C12H12N2O2 (space group P2_1/c) was studied in r²SCAN+rVV10, where its conduction-band density-of-states effective mass equals 1.6 m_0, its N_c at 300 K equals 5.2e+19 cm⁻³, its gap to the next-higher conduction band equals 0.14 eV, its effective mass of holes equals 21 m_0, its hole DOS effective mass equals 17 m_0 and its effective valence band density of states (300 K) equals 1.7e+21 cm⁻³.
yttrium tantalum arsenide (YTaAs) (space group I4/mmm) (+1.5% equibiaxial strain in (001)) was studied in r²SCAN, where its lowest optical phonon frequency at Γ (imaginary shown as negative) equals 117.1 cm-1.
chalcopyrite MgSiP2 (space group I-42d) was studied in PBEsol, with HSE06's band energies, where its relative contribution of acoustic modes to the resistivity of holes, to the nearest 5% equals 10 %, its hole transport relaxation time τ_h equals 78 fs, its hole mobility μ_h along the tetragonal, trigonal or hexagonal c axis equals 350 cm²/(V s), its μ_p along the axis of maximum hole mobility, from full matrix elements equals 350 cm²/(V s), its magnitude of the Seebeck coefficient at a hole concentration of 10¹⁸ cm⁻³ in that model equals 350 μV/K and its hole density-of-states effective mass (HSE06 bands) equals 0.47 m_0.
Within r²SCAN+rVV10, bismuth gold sulfide (BiAuS2) (space group R-3m) is found to have a mean net atomic charge of Bi from Bader analysis of 1.41 e, a mean net atomic charge of Au from Bader analysis of 0.17 e and a mean net atomic charge of S from Bader analysis of -0.79 e.
Within r²SCAN + spin-orbit coupling, calcium gold nitride (Ca2AuN) (space group Cmcm) (remark: The undoped crystal's own electrons and holes change the coefficient by 10 μV/K or more up to 10²⁰ per cm³ at 300 K, up to 10²⁰ at 600 K and up to 10²¹ at 900 K, and the second set's often at heavier doping and lower temperature too. Those values, of which some even have their sign reversed, hang on the overlap, and on giving electrons and holes the same relaxation time. r2SCAN can close a real gap. HSE06 gives these bands no gap) is found to have a thermopower S (undoped, a direction, 300 K) of 67 μV/K, a thermopower S (undoped, a direction, 600 K) of 14 μV/K, a thermopower S (undoped, a direction, 900 K) of -23 μV/K, a Seebeck tensor component S_bb at 300 K without doping of 126 μV/K, a Seebeck tensor component S_bb at 600 K without doping of 90 μV/K and a Seebeck tensor component S_bb at 900 K without doping of 24 μV/K.
intermetallic CaPd6Bi2 (space group P-3m1) was studied in r²SCAN, where its Bader volume averaged over Ca sites equals 13.3 Å^3, its Bader volume averaged over Pd sites equals 18.6 Å^3 and its Bader volume averaged over Bi sites equals 22.4 Å^3.
A vanadium-on-Ga substitution in copper zinc gallium telluride (CuZn2GaTe4) (space group I-42m) was studied in r²SCAN, against HSE06's band edges, where its acceptor ionisation energy (E_A − E_V) equals 1.25 eV and its deepest defect transition level, from the nearer of the VBM and CBM equals 0.44 eV.
SbB3O6 (space group C2) was studied in r²SCAN, where its ρ_calc equals 3.76 g/cm³, its energy relative to competing phases equals -26 meV atom⁻¹ and its atomisation energy per atom equals 6.10 eV atom⁻¹.
intermetallic LaBi5 (space group Cmmm) was studied in r²SCAN+rVV10, where its unscreened Drude plasma energy equals 5.28 eV, its lowest of the three principal unscreened plasma energies equals 4.73 eV, its energy of the lowest plasmon mode equals 14.42 eV, its Q_LSP (−ε′/ε″) at 633 nm equals 0.61, its opaque-surface solar absorptance α_sol equals 27 % and its VLT (10 nm film) equals 16 %.
scandium indium aluminum nitride (ScInAl2N4) (space group P-4m2) was studied in r²SCAN, where its atomic volume equals 12.6 Å³ per atom.
Within r²SCAN with HSE06 band edges, a tungsten digermanide/SiGe(001) stack is found to have an n-type SBH of 0.661 eV and a p-type SBH of 0.374 eV.
Within LDA, neutral antisite Hg on the Zn sublattice in cadmium mercury zinc sulfide (Cd2HgZnS4) (space group Pmm2) (32-atom supercell, referenced to the pure elements) (remark: doubtful: it includes the strain energy of another functional's geometry) is found to have an E_form of 1.07 eV.
Within GGA-PBEsol, CuAg3Cd2Ge2S2Te6 (space group P1) (at 4 GPa) (remark: doubtful: this method may have relaxed the cell to another structure than the given one) is found to have an average electron effective mass of 0.35 m_0.
Within r²SCAN, verbeekite (palladium diselenide) is found to have a b-axis hole effective mass of 0.41 m_0, a hole effective mass along the a axis of 0.48 m_0 and a hole effective mass perpendicular to the ab plane of 3.4 m_0.
A missing Ca atom in ordered Sr0.5Ca1.5Ge (space group Pmc2_1) (2b (0.5 0.18 0.67), allowed μ_i giving the lowest defect E_form) was studied in r²SCAN with HSE06 band edges (remark: further charges may be stable), where its E_form at the VBM (q = +4) equals 2.40 eV, its E_form at the VBM (q = +2) equals 1.96 eV, its E_form at the VBM (q = +1) equals 2.11 eV, its E_form at the VBM (q = -1) equals 2.06 eV and its E_form at the VBM (q = -2) equals 2.10 eV.
intermetallic Mg3Pt12Au (space group P4/mmm) was studied in r²SCAN, where its a equals 3.947 Å and its unit cell dimension c equals 15.73 Å.
Within HSE06 + spin-orbit coupling, holes in Ba3Sr2CaTe6 (space group C2/m) is found to have a (S²σ/τ)_max at T = 300 K of 5.6 ×10¹⁰ W/(m K² s), a (S²σ/τ)_max at T = 600 K of 15 ×10¹⁰ W/(m K² s) and a (S²σ/τ)_max at T = 900 K of 25 ×10¹⁰ W/(m K² s).
Within r²SCAN+rVV10, intermetallic MgIn2Bi2 (space group Cm) is found to have a λ_dip (reflectance) of 740 nm and a reflectance at the local minimum of the reflection spectrum of 60 %.
Within r²SCAN, rubidium gadolinium copper sulfide (Rb2Gd4Cu4S9) (space group C2/m) (at a temperature of 300 K) is found to have a percentage ratio of third-order to harmonic forces under classical thermal sampling of 21, a percentage contribution of four-phonon processes to the scattering of heat-carrying phonons of 22 and a Wigner coherence term as a percentage of total κ_L of 22.
TiRhCuSn (space group F-43m) was studied in PET-OMat-S (machine-learned potential) (remark: doubtful: the cell is unstable against strain in DFT), where its K_0 equals 150 GPa.
titanium antimonide (Ti2Sb) (space group Pnma) was studied in r²SCAN+rVV10, where its DOS near E_F (about ±0.4 eV) equals 0.864 states/eV per atom.
A Nb-on-Hf substitution in ordered Hf0.25Zr0.75O2 (space group I-42m) was studied in r²SCAN with HSE06 band edges, where its ZPL (h⁺ capture at q = 0) equals 4.08 eV, its relaxation energy for hole capture in charge state 0 equals 0.88 eV, its mean phonon energy E_ph for capture of a hole by the 0 charge state equals 73 meV, its lower limit on the Huang–Rhys factor for hole capture by a center of charge 0 equals 12.2 and its luminescence band maximum for radiative capture of a hole by the defect with charge 0 equals 3.19 eV.
intermetallic SrY4Pd5 (space group P4/mmm) was studied in r²SCAN, where its formation energy from the elements equals -0.83 eV atom⁻¹.
intermetallic ZrCoAl4 (space group Pmma) was studied in r²SCAN, where its formation energy from the elements equals -0.42 eV atom⁻¹.
Within r²SCAN, intermetallic Ca2Ag3Zn4In (space group P-4m2) is found to have an In 5p electron count per atom (filled states) of 3.2 and an E_F-referenced center of mass of the occupied In 5p partial DOS of -2.72 eV.
intermetallic LaNi4Ga8 (space group I4/mmm) was studied in r²SCAN, where its mean net atomic charge of La from Bader analysis equals 1.36 e, its mean net atomic charge of Ni from Bader analysis equals -0.39 e and its mean net atomic charge of Ga from Bader analysis equals 0.03 e.
Within r²SCAN+rVV10, trigonal selenium(10-10) with a monoclinic Nb2Se(100) overlayer (remark: this method failed a lab check: work of separation) is found to have an ideal work of separation (W_sep) of 1.76 J/m².
Within HSE, HgIn4Sb4Se (space group R3m) is found to have a calculated band gap of 0.18 eV.
Within r²SCAN, dysprosium thulium nitride (DyTm5N6) (space group C2/m) is found to have a conduction-band density-of-states effective mass of 0.58 m_0, a N_c at 300 K of 1.1e+19 cm⁻³, a gap to the next-higher conduction band of 1.62 eV, an effective mass of holes of 0.47 m_0, a hole DOS effective mass of 1.1 m_0 and an effective valence band density of states (300 K) of 3.1e+19 cm⁻³.
An Al-on-Co substitution in CoNi3Ge2Si2 (space group Amm2) (1/4 substitution) was studied in N12, where its DOS near E_F (about ±0.4 eV) equals 0.340 states/eV per atom.
intermetallic Nb2Cr3Co (space group R-3m) was studied in HSE, where its calculated band gap equals 0.00 eV.
intermetallic MgTiRh (space group P4/nmm) was studied in r²SCAN (remark: metallic, and in good metals electrons carry most of the heat), where its electronic contribution to the thermal conductivity at 300 K (Wiedemann–Franz law) equals 28 W/m·K, its ratio of bulk modulus to shear modulus equals 1.46, its speed of sound (longitudinal) equals 5.65 km/s, its shear sound velocity equals 3.38 km/s, its Debye velocity equals 3.74 km/s, its Debye temperature (Θ_D) equals 440 K and its minimum lattice contribution to the thermal conductivity equals 1.1 W/m·K.